At the HSE06 level, ordered LiBa0.5Sr0.5H3 in No. 225 shows a unit cell volume of 472.0 Å³ and a number of atoms in the cell of 40.
According to PBEsol, Cr3GaC2 in P63/mmc has a unit cell volume of 120.4 Å³ and a number of atoms in the cell of 12.
According to PET-MAD-S 1.6 (machine-learned potential), Cd3SeTe2 in No. 164 has a unit cell volume (6 atoms) of 158.5 Å³.
At the PBEsol level, ordered CaSe0.8Te0.2 in No. 87 shows a unit cell volume (20 atoms) of 531.4 Å³.
At the r2SCAN+U level, LiBi4CoO8 in No. 2 shows a unit cell volume (Z = 1) of 193.9 Å³ and a volume per atom of 13.85 Å³.
According to r2SCAN+rVV10, KYPdCl6 in No. 149 has a unit cell volume (9 atoms) of 257.9 Å³ and a volume per atom of 28.66 Å³.
According to MS1, CaPdO3 in P63mc has a unit cell volume (Z = 2) of 137.1 Å³ and a volume per atom of 13.71 Å³.
At the r2SCAN+U+rVV10 level, NH4V(HPO3)2 in No. 36 shows a unit cell volume (64 atoms) of 612.5 Å³ and a volume per atom of 9.570 Å³.
According to optB88-vdW, GeZrN2 in No. 166 has a unit cell volume (hexagonal axes, Z = 3) of 160.2 Å³.
According to SCAN, Ga5P3Sb2 in No. 160 has a unit cell volume (hexagonal axes) of 704.2 Å³ and a number of formula units Z of 3.
At the r2SCAN+rVV10 level, cubic GeTiO3 shows a unit cell volume of 56.85 Å³ and a number of formula units Z of 1.
At the HSE12s level, ordered Ga0.25Al0.75As in No. 164 shows a unit cell volume (8 atoms) of 145.9 Å³ and a volume per atom of 18.24 Å³.
At the r2SCAN level, Cs2KSb in No. 216 shows a unit cell volume (Z = 4) of 717.8 Å³ and a volume per atom of 44.86 Å³.
At the HSE06 level, RaBaW2O8 in No. 82 shows a unit cell volume of 421.0 Å³, a number of formula units Z of 2 and a volume per atom of 17.54 Å³.
According to r2SCAN+D3, lorándite TlAsS2 has a unit cell volume (32 atoms) of 832.0 Å³.
According to EAM (force field), FeCo3Pt4Ni6 in Pm has a unit cell volume of 168.3 Å³ and a number of formula units Z of 1.
According to vdW-DF3-opt2, CaCuCN in No. 129 has a unit cell volume of 91.61 Å³ and a number of formula units Z of 2.
According to r2SCAN+D4, SiS2 in No. 14 has a unit cell volume of 277.0 Å³ and a number of formula units Z of 4.
According to r2SCAN, CaSnO3 in I4/mcm has a unit cell volume (Z = 4) of 250.6 Å³.
At the LDA level, Cs2PtC2 in No. 164 shows a unit cell volume (Z = 1) of 134.3 Å³.
According to PBEsol, CsK2InBr4 in I4/mmm has a unit cell volume of 611.7 Å³, a number of atoms in the cell of 16 and a volume per atom of 38.23 Å³.
According to HSE06, MoRh2Al5 in No. 8 has a unit cell volume of 230.7 Å³ and a number of atoms in the cell of 16.
At the PBEsol level, LaYPdZn in No. 216 shows a unit cell volume of 367.2 Å³ and a number of atoms in the cell of 16.
According to MACE-MPA-0 (machine-learned potential), Mg4Zn3O7 in No. 12 has a unit cell volume of 276.3 Å³ and a number of formula units Z of 2.